Simulation summary

TlInF2 (No. 74) by r2SCAN+rVV10+SOC (remark: doubtful: the cell and its end members may not have kept one structure) => energy of mixing from TlF and InF in the P4/nmm structure -6.876 meV/atom